Simulation summary

amorphous Hf19.1Zr16.9O48N16 / r2SCAN+rVV10 (remark: a learned potential made the glass) / phonon entropy at 300 K: 2.41 k_B per atom / zero-point vibrational energy: 67.6 meV atom⁻¹
amorphous Si-doped Nb2O5 (7 cation % Si) / r2SCAN+rVV10 (remark: a learned potential made the glass) / phonon entropy at 300 K: 2.32 k_B per atom / zero-point vibrational energy: 73.5 meV atom⁻¹
amorphous cobalt-iron-tantalum-nickel (42 at.% Co, 27 at.% Fe, 18 at.% Ta and 13 at.% Ni) / r²SCAN (remark: a learned potential made the glass) / phonon entropy at 300 K: 3.80 k_B per atom / zero-point vibrational energy: 34.0 meV atom⁻¹
amorphous Si-P-Al-O (cation ratio Si:P:Al = 60:30:10) / r2SCAN+rVV10 (remark: a learned potential made the glass) / phonon entropy at 300 K: 1.76 k_B per atom / zero-point vibrational energy: 105 meV atom⁻¹
amorphous As2S3 / r2SCAN+rVV10 (remark: a learned potential made the glass) / phonon entropy at 300 K: 4.11 k_B per atom / zero-point vibrational energy: 37.2 meV atom⁻¹
amorphous iron-cobalt-scandium-boron (38 at.% Fe, 27 at.% Co, 11 at.% Sc and 24 at.% B) / r²SCAN (remark: a learned potential made the glass) / phonon entropy at 300 K: 2.95 k_B per atom / zero-point vibrational energy: 50.6 meV atom⁻¹
amorphous Mg/Al-doped SiO2 (13 cation % Mg and 8 cation % Al) / r2SCAN+rVV10 (remark: a learned potential made the glass) / phonon entropy at 300 K: 1.71 k_B per atom / zero-point vibrational energy: 101 meV atom⁻¹
amorphous Pb46W40Te14 oxide / r2SCAN+rVV10 (remark: a learned potential made the glass; the cells have voids) / phonon entropy at 300 K: 3.32 k_B per atom / zero-point vibrational energy: 61.2 meV atom⁻¹
amorphous iron-nickel-boron (59 at.% Fe, 17 at.% Ni and 24 at.% B) / r²SCAN (remark: a learned potential made the glass) / phonon entropy at 300 K: 2.90 k_B per atom / zero-point vibrational energy: 51.2 meV atom⁻¹
amorphous Hf77Si23 oxynitride with 29% N / r2SCAN+rVV10 (remark: a learned potential made the glass) / phonon entropy at 300 K: 2.29 k_B per atom / zero-point vibrational energy: 76.5 meV atom⁻¹
amorphous silicon-nitrogen-oxygen-hydrogen (70 at.% Si, 13 at.% N, 9 at.% O and 8 at.% H, mass density 2.172 g cm⁻³) / r2SCAN+rVV10 (remark: a learned potential made the glass) / phonon entropy at 300 K: 2.04 k_B per atom / zero-point vibrational energy: 85.2 meV atom⁻¹
amorphous (Ti0.22Te0.78)O2 / r2SCAN+rVV10 (remark: a learned potential made the glass) / phonon entropy at 300 K: 2.72 k_B per atom / zero-point vibrational energy: 64.1 meV atom⁻¹
amorphous Si0.291C0.709:H (14 at.% H, mass density 2.290 g cm⁻³) / r2SCAN+rVV10 (remark: a learned potential made the glass) / phonon entropy at 300 K: 1.050 k_B per atom / zero-point vibrational energy: 150 meV atom⁻¹
amorphous Nb-Hf-O (cation ratio Nb:Hf = 55:45) / r2SCAN+rVV10 (remark: a learned potential made the glass) / phonon entropy at 300 K: 2.37 k_B per atom / zero-point vibrational energy: 70.5 meV atom⁻¹
amorphous Sn49Ga40In11 oxide / r2SCAN+rVV10 (remark: a learned potential made the glass) / phonon entropy at 300 K: 2.35 k_B per atom / zero-point vibrational energy: 69.1 meV atom⁻¹
amorphous Sb41Te59 / r2SCAN+rVV10 (remark: a learned potential made the glass) / phonon entropy at 300 K: 6.12 k_B per atom / zero-point vibrational energy: 16.6 meV atom⁻¹
an amorphous solid of 69.4% SiO2, 10.8% B2O3, 3.1% BaO, 10.4% Na2O, 6.3% K2O by moles / r2SCAN+rVV10 (remark: a learned potential made the glass) / phonon entropy at 300 K: 2.08 k_B per atom / zero-point vibrational energy: 97.0 meV atom⁻¹
amorphous Sb43Ge24Se26Te7 / r2SCAN+rVV10 (remark: a learned potential made the glass) / phonon entropy at 300 K: 5.29 k_B per atom / zero-point vibrational energy: 22.4 meV atom⁻¹
amorphous iron-cobalt-aluminum-zirconium (45 at.% Fe, 28 at.% Co, 15 at.% Al and 12 at.% Zr) / r²SCAN (remark: a learned potential made the glass) / phonon entropy at 300 K: 3.55 k_B per atom / zero-point vibrational energy: 37.4 meV atom⁻¹
amorphous antimony-selenium-sulfur (26 at.% Sb, 52 at.% Se and 22 at.% S) / r2SCAN+rVV10 (remark: a learned potential made the glass) / phonon entropy at 300 K: 5.09 k_B per atom / zero-point vibrational energy: 26.3 meV atom⁻¹
amorphous Hf52Zr31Si17 oxide / r2SCAN+rVV10 (remark: a learned potential made the glass) / phonon entropy at 300 K: 2.27 k_B per atom / zero-point vibrational energy: 73.8 meV atom⁻¹
amorphous Zr29Hf3.5La2.1O60.2N5.2 / r2SCAN+rVV10 (remark: a learned potential made the glass) / phonon entropy at 300 K: 2.33 k_B per atom / zero-point vibrational energy: 67.2 meV atom⁻¹
amorphous Hf-Si-Al-O (cation ratio Hf:Si:Al = 54:33:13) / r2SCAN+rVV10 (remark: a learned potential made the glass) / phonon entropy at 300 K: 2.14 k_B per atom / zero-point vibrational energy: 82.4 meV atom⁻¹
amorphous Ta-Zr-O (cation ratio Ta:Zr = 60:40) / r2SCAN+rVV10 (remark: a learned potential made the glass) / phonon entropy at 300 K: 2.37 k_B per atom / zero-point vibrational energy: 70.6 meV atom⁻¹
amorphous Ti88Al12 oxide / r2SCAN+rVV10 (remark: a learned potential made the glass) / phonon entropy at 300 K: 1.98 k_B per atom / zero-point vibrational energy: 76.5 meV atom⁻¹
amorphous germanium-phosphorus-tellurium-sulfur (32 at.% Ge, 12 at.% P, 18 at.% Te and 38 at.% S) / r2SCAN+rVV10 (remark: a learned potential made the glass) / phonon entropy at 300 K: 4.19 k_B per atom / zero-point vibrational energy: 36.2 meV atom⁻¹
amorphous germanium-silicon-tellurium-selenium (22 at.% Ge, 14 at.% Si, 12 at.% Te and 52 at.% Se) / r2SCAN+rVV10 (remark: a learned potential made the glass) / phonon entropy at 300 K: 4.68 k_B per atom / zero-point vibrational energy: 31.4 meV atom⁻¹
amorphous Hf-Ta-O (cation ratio Hf:Ta = 59:41) / r2SCAN+rVV10 (remark: a learned potential made the glass) / phonon entropy at 300 K: 2.44 k_B per atom / zero-point vibrational energy: 69.6 meV atom⁻¹
amorphous SiB7.5N4 (mass density 2.116 g cm⁻³) / r2SCAN+rVV10 (remark: a learned potential made the glass) / phonon entropy at 300 K: 1.078 k_B per atom / zero-point vibrational energy: 127 meV atom⁻¹
amorphous La41.5O50.9N7.6 / r2SCAN+rVV10 (remark: a learned potential made the glass) / phonon entropy at 300 K: 3.36 k_B per atom / zero-point vibrational energy: 45.6 meV atom⁻¹
amorphous Sn-Zn-Ga-O (cation ratio Sn:Zn:Ga = 38:36:26) / r2SCAN+rVV10 (remark: a learned potential made the glass) / phonon entropy at 300 K: 2.50 k_B per atom / zero-point vibrational energy: 65.9 meV atom⁻¹
amorphous Zr70La30 oxide / r2SCAN+rVV10 (remark: a learned potential made the glass) / phonon entropy at 300 K: 2.53 k_B per atom / zero-point vibrational energy: 62.6 meV atom⁻¹